Pd12Si7Sr2 (P-6, no. 174) by r²SCAN -> average QTAIM atomic volume of Sr 16.6 Å^3, average QTAIM atomic volume of Pd 17.6 Å^3, average QTAIM atomic volume of Si 13.2 Å^3
Am5O12Ta2 (C2/m, no. 12) by r²SCAN -> average QTAIM atomic volume of Am 18.7 Å^3, average QTAIM atomic volume of Ta 9.1 Å^3, average QTAIM atomic volume of O 14.2 Å^3
Sc2MnFe3 (P63/mmc) by r²SCAN -> average QTAIM atomic volume of Sc 11.3 Å^3, average QTAIM atomic volume of Mn 16.1 Å^3, average QTAIM atomic volume of Fe 17.0 Å^3
YIr (Pnma) by r²SCAN -> average QTAIM atomic volume of Y 15.5 Å^3, average QTAIM atomic volume of Ir 28.3 Å^3
Ir7La3Rh2 (R-3m, no. 166) by r²SCAN -> average QTAIM atomic volume of La 19.0 Å^3, average QTAIM atomic volume of Rh 15.5 Å^3, average QTAIM atomic volume of Ir 18.9 Å^3
Mg4SrY3 (P4/mmm, no. 123) by r²SCAN -> average QTAIM atomic volume of Sr 22.4 Å^3, average QTAIM atomic volume of Y 25.9 Å^3, average QTAIM atomic volume of Mg 34.2 Å^3
AsLa2Pd (Cmcm, no. 63) by r²SCAN+rVV10 -> average QTAIM atomic volume of La 23.7 Å^3, average QTAIM atomic volume of Pd 29.1 Å^3, average QTAIM atomic volume of As 34.1 Å^3
CrMo2Se4Te2 (Pc, no. 7) by r²SCAN+rVV10 -> average QTAIM atomic volume of Cr 11.8 Å^3, average QTAIM atomic volume of Mo 14.2 Å^3, average QTAIM atomic volume of Te 30.1 Å^3, average QTAIM atomic volume of Se 24.9 Å^3
F6RhRu (R-3, no. 148) by r²SCAN -> average QTAIM atomic volume of Rh 12.1 Å^3, average QTAIM atomic volume of Ru 11.7 Å^3, average QTAIM atomic volume of F 12.0 Å^3
Cs4PdP2Se8 (P21/c) by r²SCAN+rVV10 -> average QTAIM atomic volume of Cs 38.3 Å^3, average QTAIM atomic volume of Pd 20.4 Å^3, average QTAIM atomic volume of P 14.9 Å^3, average QTAIM atomic volume of Se 36.8 Å^3
NiSnZr4 (P4/mcc, no. 124) by r²SCAN -> average QTAIM atomic volume of Zr 19.4 Å^3, average QTAIM atomic volume of Ni 20.5 Å^3, average QTAIM atomic volume of Sn 27.0 Å^3
GaRh6V5 (Immm, no. 71) by r²SCAN -> average QTAIM atomic volume of V 9.8 Å^3, average QTAIM atomic volume of Rh 17.1 Å^3, average QTAIM atomic volume of Ga 10.9 Å^3
PdPtZn (Cmcm, no. 63) by r²SCAN -> average QTAIM atomic volume of Pd 15.1 Å^3, average QTAIM atomic volume of Pt 17.8 Å^3, average QTAIM atomic volume of Zn 10.2 Å^3
AgAu2Cu2Ga2 (C2/m, no. 12) by r²SCAN -> average QTAIM atomic volume of Cu 12.1 Å^3, average QTAIM atomic volume of Ag 16.4 Å^3, average QTAIM atomic volume of Au 19.8 Å^3, average QTAIM atomic volume of Ga 13.1 Å^3
AuIn2LaPt (P4/nmm, no. 129) by r²SCAN -> average QTAIM atomic volume of La 23.8 Å^3, average QTAIM atomic volume of Pt 28.0 Å^3, average QTAIM atomic volume of Au 26.0 Å^3, average QTAIM atomic volume of In 19.8 Å^3
AgBi3O6 (P2/m, no. 10) by r²SCAN -> average QTAIM atomic volume of Ag 17.3 Å^3, average QTAIM atomic volume of Bi 18.2 Å^3, average QTAIM atomic volume of O 13.5 Å^3